First-principles data

HfB2O5 [P21/c] by PBE0 -> unit cell volume 271.0 Å³, number of formula units Z 4
Co4GeP8 [No. 88] by DFT-PBE -> unit cell volume (Z = 4) 758.7 Å³
delta-MoN [No. 186] by DFT-PBEsol -> unit cell volume (16 atoms) 157.1 Å³
ordered Si0.5Ge0.5 [No. 156] by PW91 -> unit cell volume 221.1 Å³, number of atoms in the cell 10